DFT results

PdCu5Au4 in P4/mmm was studied in r²SCAN, where its worst-axis resistivity scaling figure of merit ρ0 × λ equals 11.7 ×10⁻¹⁶ Ω m².